Task: estimate the DFT (r2SCAN) result for Ta5W3 (space group Cmmm).
Answer: computed band gap with SOC 0.00 eV

Task: estimate the DFT (r2SCAN) result for SrCu4Si (space group Cmmm).
Answer: plasma frequency 5.80 eV, Fermi-surface rms average of vF 6.95 ×10⁵ m/s, resistivity–mean free path product (ρλ) 11.0 ×10⁻¹⁶ Ω m², smallest principal plasma frequency 4.62 eV, highest plasma frequency ωp in any direction 6.48 eV and figure of merit ρλ along the optimal transport axis 9.02 ×10⁻¹⁶ Ω m²

Task: estimate the r²SCAN+U+rVV10 result for Na6FeBr6Cl2 (space group Fm-3m).
Answer: electron DOS mass mde 15 m₀, effective density of states in the conduction band at room temperature 1.4e+21 cm⁻³, splitting between the lowest CB and the next like-spin CB 0.22 eV, m*_DOS,h 14 m₀, effective density of states in the valence band at room temperature 1.3e+21 cm⁻³ and E(VB) − E(VB−1) in the spin channel of the valence-band maximum 0.14 eV

Task: estimate the r²SCAN+rVV10 with HSE06 band edges result for a N-on-I antisite defect in ThNI (space group P4/nmm) (growth conditions giving the lowest defect formation energy).
Answer: ΔHf (EF = E_VBM + Eg/2) 2.90 eV

Q: What does DFT (r2SCAN) give for Pd8PtSb2 (space group Immm)?
A: The reflectance at 450 nm is 56 %, the reflectance at 550 nm is 61 %, the reflectance at 633 nm is 62 % and the reflectance at 650 nm is 62 %.

Task: estimate the hybrid DFT (HSE06) result for the (100) surface of Mg6MnS8 (space group Fm-3m) (terminated by Mg2MnS4 over S, from the bulk band edges).
Answer: E_vac − E_VBM 6.24 eV

Task: estimate the DFT (r2SCAN) result for LaNi2Ge (space group R-3m).
Answer: plasma frequency 4.82 eV, Fermi-surface rms average of vF 5.25 ×10⁵ m/s, resistivity–mean free path product (ρλ) 12.2 ×10⁻¹⁶ Ω m², smallest principal plasma frequency 3.07 eV, highest plasma frequency ωp in any direction 5.49 eV and figure of merit ρλ along the optimal transport axis 9.45 ×10⁻¹⁶ Ω m²

Task: estimate the DFT-PBEsol result for AgRhGeS4 (space group Imma) (remark: without LO-TO splitting).
Answer: highest optical phonon frequency at Γ 410 cm⁻¹

Q: What does DFT (r2SCAN) give for Ca3YPt8 (space group R3m)?
A: The DOS at the Fermi level is 0.87 per eV per atom.

Q: What does r²SCAN+U give for the (101) surface of olivine FePO4 (space group Pnma) (terminated by 2 O over O)?
A: The outward shift δz of outer O atoms with respect to mid-slab is -0.07 Å.

Q: What does r²SCAN + spin-orbit coupling give for Sr2Zn3O5 (space group Immm) (remark: The undoped crystal's own electrons and holes change the coefficient by 10 μV/K or more up to 10¹⁸ per cm³ at 900 K, and the second set's often at heavier doping and lower temperature too. Those values hang on the gap, and on giving electrons and holes the same relaxation time. r2SCAN usually makes a gap too narrow. HSE06 gives these bands a gap of 2.01 eV)?
A: The Seebeck coefficient S of the undoped material at 600 K is -472 uV/K and the Seebeck coefficient S of the undoped material at 900 K is -317 uV/K.

Q: What does DFT (r2SCAN) give for Zr2MnIn (space group Pmma)?
A: The mass per unit volume is 7.07 g cm⁻³.

Q: What does hybrid DFT (HSE06) give for V on Ti's site in Al4TiO8 (space group C2/m)?
A: The (+/0) donor level above the valence band is 1.40 eV, the (+/0) donor level below the conduction band is 2.77 eV, the (0/-) acceptor level above the valence band is 2.93 eV and the (0/-) acceptor level below the conduction band is 1.24 eV.

Task: estimate the DFT (r2SCAN) result for Zn3(PO4)2·H2O (space group P2_1/c).
Answer: O 2p PDOS per atom integrated over occupied states 5.2 and mean energy of the filled oxygen 2p states measured from the valence band edge -3.26 eV

Task: estimate the DFT (r2SCAN) result for Sc2InIO8 (space group Cmmm).
Answer: electric field gradient Vzz at Sc -2.74 ×10²¹ V/m², ηQ(Sc) 0.85, unsigned quadrupole coupling constant (QCC) of Sc 14.6 MHz, highest NQR transition frequency for Sc 2.88 MHz, electric field gradient Vzz at In -20.4 ×10²¹ V/m² and ηQ(In) 0.89

Task: estimate the r²SCAN+rVV10 with HSE06 band edges result for the orthorhombic SrCaSn (001)/hexagonal BeO (10-10) heterojunction.
Answer: valence band offset Ev(SrCaSn) − Ev(BeO) 5.36 eV and conduction band offset Ec(SrCaSn) − Ec(BeO) -3.61 eV